Calculations on Cu₄Si₂Te₃Se₃ [P1] with PBEsol yield a mixing enthalpy with respect to Cc Cu₂SiSe₃ and Cc Cu₂SiTe₃ of 14.15 meV per atom.